DFT results

[r2SCAN] Pd2NiIr3Sc6 (Cmmm, No. 65): volume of the conventional unit cell = 404.8 Å³, number of formula units Z = 2
[r2SCAN] CuBaO2 (Cmmm, No. 65): volume of the conventional unit cell = 244.6 Å³, number of formula units Z = 4, volume per atom = 15.29 Å³
[GFN1-xTB (tight binding)] CuPt-ordered GaAlAs2 (R3m): volume of the conventional unit cell (hexagonal axes, 12 atoms) = 273.8 Å³, volume per atom = 22.82 Å³
[PBE] 4H-Au (P63/mmc): volume of the conventional unit cell (4 atoms) = 72.73 Å³
[HSE06] Pt3AuY2 (P4mm, No. 99): volume of the conventional unit cell (6 atoms) = 117.7 Å³
[PET-OMat-S (machine-learned potential)] Fe2Pr2O3Se2 (I4/mmm, No. 139): volume of the conventional unit cell (18 atoms) = 319.9 Å³
[PBEsol] Al3Ni3Zr2Hf (Amm2, No. 38): volume of the conventional unit cell (18 atoms) = 278.2 Å³
[r2SCAN] La12ZnAl3 (P4/mmm): volume of the conventional unit cell = 493.6 Å³, number of atoms in the cell = 16
[PET-OMat-S+D3(BJ) (machine-learned potential)] hexagonal ZnSe: volume of the conventional unit cell = 90.74 Å³, number of atoms in the cell = 4
[PBEsol] Ta2MnIr2NiZn2 (P-4m2): volume of the conventional unit cell = 110.8 Å³, number of formula units Z = 1
[PET-OMat-S (machine-learned potential)] TlGa3Te4S4 (P1): volume of the conventional unit cell = 336.4 Å³, number of atoms in the cell = 12
[r2SCAN] PtNa3H4 (Cmcm, No. 63): volume of the conventional unit cell (32 atoms) = 452.8 Å³
[r2SCAN+rVV10] scheelite-type LuLiF4: volume of the conventional unit cell = 271.0 Å³, number of atoms in the cell = 24
[MACE-MPA-0 (machine-learned potential)] PtNiW2 (Pmmm, No. 47): volume of the conventional unit cell (Z = 1) = 58.09 Å³
[PET-OMAD-S (machine-learned potential)] PdBa (Cmcm, No. 63): volume of the conventional unit cell = 233.1 Å³, number of formula units Z = 4
[SevenNet-0+D3(BJ) (machine-learned potential)] ice VIII (H2O) (I4_1/amd, No. 141): volume of the conventional unit cell (Z = 8) = 148.9 Å³, volume per atom = 6.204 Å³
[PET-OMAD-S (machine-learned potential)] Sn3PbTe2Se2 (Cmmm, No. 65): volume of the conventional unit cell = 471.2 Å³, number of atoms in the cell = 16, volume per atom = 29.45 Å³
[MACE-MPA-0+D3(BJ) (machine-learned potential)] Al3InAs2Sb2 (R3m, No. 160): volume of the conventional unit cell (hexagonal axes, 24 atoms) = 651.7 Å³, volume per atom = 27.15 Å³
[PBEsol] HgCdMg2Te4 (Pm, No. 6): volume of the conventional unit cell = 267.5 Å³, number of formula units Z = 1, volume per atom = 33.44 Å³
[PBE] Co22Ta2SmEr (Cm, No. 8): volume of the conventional unit cell (Z = 2) = 655.7 Å³, volume per atom = 12.61 Å³
[r2SCAN] AgPt8 (I4/mmm, No. 139): volume of the conventional unit cell = 281.6 Å³, number of formula units Z = 2
[r2SCAN] Al2Co3W (P4/mmm, No. 123): volume of the conventional unit cell (Z = 1) = 70.32 Å³
[r2SCAN+rVV10] In2MgSe2S2 (R-3m, No. 166): volume of the conventional unit cell (hexagonal axes, Z = 3) = 535.7 Å³
[r2SCAN] YCo12B6 (R-3m): volume of the conventional unit cell (hexagonal axes, Z = 3) = 556.3 Å³, volume per atom = 9.760 Å³